Calculated properties

* Ba3Ir4Ge16 [Fmmm, no. 69], neutral vacancy on the Ge sublattice (V_{Ge}) (site 4 of 4), 46-atom cell: r²SCAN+D3(BJ) density of states within about 0.4 eV of the Fermi energy 0.414 states/eV per atom
* RhNiZnGa [F-43m], +1.2% biaxial strain in the (110) plane: PBEsol density of states within about 0.2 eV of the Fermi energy 0.505 states/eV per atom, avg. Fermi velocity vF 4.557 10⁵ m/s, E_strain 2.829 meV per atom, mean biaxial stress (tension positive) 3.031 GPa
* (001) VMo11 surface [Immm, no. 71], 19.8 Å film: r2SCAN work function φ 4.6 eV
* NaPrGeS4 [P2_1/m, no. 11]: r2SCAN average atomic basin volume of sodium from Bader analysis 10.5 Å³, average atomic basin volume of praseodymium from Bader analysis 19.9 Å³, average atomic basin volume of germanium from Bader analysis 12.1 Å³, average atomic basin volume of sulfur from Bader analysis 31.9 Å³
* CaIr2In7 [I4/mmm, no. 139]: PET-OMat-S (machine-learned potential) lowest zone-center optical phonon frequency (negative if imaginary) 40.41 1/cm
* (201) monoclinic arsenic(III) telluride surface, Te-terminated, with Te and As beneath: r²SCAN+rVV10 isotropic part of the surface stress tensor (positive for tension) 0.4 N/m
* Y2AlTeSeBr3Cl2 [P-1, no. 2]: r²SCAN with the gap of HSE06, with independent particles film extinction coefficient at 193 nm 1.25, index of refraction of the film at 193 nm 2.19
* LaCeH2Se2 [P-6m2, no. 187]: r2SCAN H 1s orbital occupancy per atom 1.1, VBM-referenced center of mass of the occupied H 1s partial DOS -3.38 eV, Se 4p orbital occupancy per atom 4.5, VBM-referenced center of mass of the occupied Se 4p partial DOS -3.04 eV
* Mg4Au3Bi [R-3m, no. 166]: r2SCAN volume-specific absorption cross-section σ_abs/V of a small sphere in H₂O (400–700 nm) 16 μm²/μm³, volume-specific absorption cross-section σ_abs/V of a small sphere in H₂O (700–1350 nm) 2.7 μm²/μm³
* BaY2Te4 [Pnma, no. 62], interstitial H (H_{i}), in the growth that favours it most: r²SCAN+rVV10 with HSE06 band edges charge-state +1 formation energy (EF at the VB maximum) 1.21 eV, charge-state -1 formation energy (EF at the VB maximum) 2.61 eV
* BSiPN4 [R3, no. 146]: r²SCAN+rVV10 mh* (harmonic average over directions) 1.159 m₀
* GeGaF5 [C2/c, no. 15]: HSE06+BSE lowest direct exciton binding energy 1.255 eV, lowest optically allowed excitonic transition energy 4.404 eV, photon energy at which the absorption coefficient reaches 10 μm⁻¹ 4.232 eV, optical reflectivity at a wavelength of 589 nm 8.124 %, index of refraction at 589 nm 1.797